First-principles data

According to PET-OMAD-S (machine-learned potential), RbKBr₂ (space group P4/mmm) has a mean linear thermal expansion coefficient at 300 K of 41.90 10⁻⁶/K, a mean Grüneisen parameter at 300 K of 1.657, a heat capacity at constant pressure at 300 K of 104.72 J/(mol K) and an entropy at 298.15 K of 208.36 J/(mol K).
According to DFT-PBEsol, LaRh2Si2 (space group I4/mmm) has a lowest optical phonon at the zone centre (negative if imaginary) of 125.5 cm⁻¹, a mean linear thermal expansion coefficient at 300 K of 8.271 10⁻⁶/K, a mean Grüneisen parameter at 300 K of 1.583, a heat capacity at constant pressure at 300 K of 115.70 J/(mol K) and an entropy at 298.15 K of 142.75 J/(mol K).
According to DFT-PBEsol, Al3Cu (space group Pm-3m) has a mean linear thermal expansion coefficient at 300 K of 21.09 10⁻⁶/K, a mean Grüneisen parameter at 300 K of 2.432, a heat capacity at constant pressure at 300 K of 96.92 J/(mol K) and an entropy at 298.15 K of 124.88 J/(mol K).
According to r2SCAN, harmonic, at constant volume, ReAlGe (space group I4mm) (element: Ge) has a harmonic heat capacity at 298 K by r2SCAN of 66.9 J/(mol K).
At the DFT-PBE level, Nb (space group Im3̄m) shows a mean linear thermal expansion coefficient at 300 K of 7.694 10⁻⁶/K, a mean Grüneisen parameter at 300 K of 1.704, a heat capacity at constant pressure at 300 K of 25.23 J/(mol K) and an entropy at 298.15 K of 36.40 J/(mol K). Measurements on it find a linear thermal expansion coefficient of 7.2 10⁻⁶/K, a Grüneisen parameter of 1.6 (bcc, 293 K), a heat capacity of 24.5 J/(mol K) (298 K) and a standard entropy of 36.4 J/(mol K) (bcc, 298.15 K).
According to DFT-PBEsol, InAl2N3 (space group P3m1) has a lowest optical phonon at the zone centre (negative if imaginary) of 105.2 cm⁻¹, a mean linear thermal expansion coefficient at 300 K of 3.447 10⁻⁶/K, a thermal expansion coefficient across the c axis at 300 K of 3.848 10⁻⁶/K, a thermal expansion coefficient along the c axis at 300 K of 2.644 10⁻⁶/K, a mean Grüneisen parameter at 300 K of 0.762 and a heat capacity at constant pressure at 300 K of 102.48 J/(mol K).
At the a learned potential, quasi-harmonic to first order, at constant pressure, on a structure that the potential relaxed and DFT didn't level, Zr₂HgC (space group P6₃/mmc) shows a heat capacity at constant pressure at 300 K by a learned potential of 86.0 J/(mol K).
At the DFT-PBEsol level, TaNi₂ (space group I4/mmm) shows an entropy at 298.15 K of 98.55 J/(mol K).